First-principles data

- Mg$_3$HgSe$_4$ (P-43m), Mg interstitial (Mg$_\text{i}$), in the growth that favours it most: r2SCAN+rVV10 with HSE06 band edges (remark: further charges may be stable) ΔH$_f$ (E$_F$ = E$_{VBM}$ + E$_g$/2) 1.21 eV
- rhombohedral BiI3 (R-3), interstitial Cu, in the growth that favours it most: r2SCAN+rVV10 with HSE06 band edges (remark: further charges may be stable) ΔH$_f$ (E$_F$ = E$_{VBM}$ + E$_g$/2) 0.76 eV
- Ca$_2$GeSiN$_4$ (I-4), interstitial H atom (H$_\text{i}$), in the growth that favours it most: r2SCAN with HSE06 band edges ΔH$_f$ (E$_F$ = E$_{VBM}$ + E$_g$/2) 1.71 eV
- LaZnPO (P4/nmm), Li on Zn's site, in the growth that favours it most: r2SCAN with HSE06 band edges ΔH$_f$ (E$_F$ = E$_{VBM}$ + E$_g$/2) -0.31 eV
- RbZn(HSeO$_3$)$_2$Cl (P2/c), Cl interstitial (Cl$_\text{i}$), in the growth that favours it most: r2SCAN with HSE06 band edges (remark: further charges may be stable) ΔH$_f$ (E$_F$ = E$_{VBM}$ + E$_g$/2) 1.44 eV
- Ta2Ni3S8 (Pbam), interstitial S, in the growth that favours it most: r2SCAN with HSE06 band edges ΔH$_f$ (E$_F$ = E$_{VBM}$ + E$_g$/2) 0.99 eV
- AgCd$_2$GaS$_4$ (I-42m), Cd-site Yb (Yb$_\text{Cd}$), in the growth that favours it most: r2SCAN with HSE06 band edges ΔH$_f$ (E$_F$ = E$_{VBM}$ + E$_g$/2) 0.87 eV
- Mg$_3$Al$_{14}$O$_{24}$ (Cm), Mg-site Li (Li$_\text{Mg}$), site 2a at 0 0 0, in the growth that favours it most: r2SCAN with HSE06 band edges (remark: further charges may be stable) ΔH$_f$ (E$_F$ = E$_{VBM}$ + E$_g$/2) -0.29 eV
- LaCuOS (P4/nmm), Mg on Cu's site, in the growth that favours it most: r2SCAN with HSE06 band edges (remark: further charges may be stable) ΔH$_f$ (E$_F$ = E$_{VBM}$ + E$_g$/2) 1.93 eV
- HgIn$_4$As$_4$Se (R3m), Hg on the In site (Hg$_\text{In}$), site 3a at 0 0 0.6, in the growth that favours it most: r2SCAN+rVV10 with HSE06 band edges ΔH$_f$ (E$_F$ = E$_{VBM}$ + E$_g$/2) 0.85 eV
- LiMg$_4$Os$_2$H$_{13}$ (P6$_3$/mmc), Os on the Mg site (Os$_\text{Mg}$), site 4e at 0 0 0.15, in equilibrium with the phases into which the crystal would decompose: r2SCAN with HSE06 band edges (remark: further charges may be stable) ΔH$_f$ (E$_F$ = E$_{VBM}$ + E$_g$/2) 5.06 eV
- wurtz-stannite Ag$_2$CdSiS$_4$, Cd on the Ag site (Cd$_\text{Ag}$), in the growth that favours it most: r2SCAN with HSE06 band edges ΔH$_f$ (E$_F$ = E$_{VBM}$ + E$_g$/2) 0.44 eV